compound  symmetry  functional  result
Y₂Na₂S₂TeSe  Amm2  MACE-MPA-0 (machine-learned potential)  unit cell volume (16 atoms) 407.8 Å³; volume per atom 25.49 Å³
Nb₂MoReS₈  Pmm2  GFN1-xTB (tight binding)  unit cell volume 193.9 Å³; number of formula units Z 1; volume per atom 16.16 Å³
NiZnSi  Pmmm  DFT-HSE06  unit cell volume 41.97 Å³; number of atoms in the cell 3
Li2TaOsSe6  R3  DFT-PBEsol  unit cell volume (hexagonal axes) 590.7 Å³; number of atoms in the cell 30
Hf₆InBi  Pm-3  DFT-r2SCAN  unit cell volume 176.0 Å³; number of atoms in the cell 8
In₂Ga₂SSe₃  P3m1  PBE+D3(BJ)  unit cell volume 209.3 Å³; number of formula units Z 1; volume per atom 26.16 Å³
BaP3  P21/c  DFT-r2SCAN  unit cell volume 407.2 Å³; number of formula units Z 4
Fe₅Ir  Cmmm  SevenNet-l3i5 (machine-learned potential)  unit cell volume 144.2 Å³; number of atoms in the cell 12
AgNCO  P2₁/m  r²SCAN+D3(BJ)  unit cell volume 112.6 Å³; number of atoms in the cell 8
NaLaLiInCl6  R3  MS0  unit cell volume (hexagonal axes) 843.9 Å³; number of formula units Z 3
tetragonal BiOCl  P4/nmm  optB86b-vdW  unit cell volume 112.7 Å³; number of atoms in the cell 6
Rb₅NaO₂Te  P4/mmm  HISS  unit cell volume 316.5 Å³; number of formula units Z 1
Lu2AsO2  I4/mmm  DFT-HSE06  unit cell volume 172.9 Å³; number of formula units Z 2
NaCl-type KBr  -  r²SCAN+rVV10  unit cell volume (Z = 4) 280.4 Å³
Ca₃LaPd₄  Im-3m  DFT-r2SCAN  unit cell volume 356.8 Å³; number of formula units Z 2
Sr₂Pt₄GaAs₃  P-4m2  DFT-r2SCAN  unit cell volume (10 atoms) 198.4 Å³; volume per atom 19.84 Å³
Nb₃MoAl₂C₂  P3m1  PET-OMat-S (machine-learned potential)  unit cell volume 115.8 Å³; number of atoms in the cell 8
Mg₂Sn₂SbPAs₂  P1  DFT-HSE06  unit cell volume (16 atoms) 454.2 Å³
SnS  Pnma  HSE06+D3  unit cell volume (Z = 4) 184.5 Å³; volume per atom 23.06 Å³
La₂Ge₂VN₅  P-42₁m  DFT-r2SCAN  unit cell volume (20 atoms) 323.2 Å³
cubic Ag₂MoO₄  -  DFT-PBEsol  unit cell volume (56 atoms) 783.0 Å³
TaP  P-6m2  N12-SX  unit cell volume (Z = 1) 31.43 Å³
NaOH·4H₂O  Pm  r²SCAN+rVV10  unit cell volume 119.2 Å³; number of atoms in the cell 15
La2Mg2Co15  R-3m  DFT-r2SCAN  unit cell volume (hexagonal axes) 783.2 Å³; number of formula units Z 3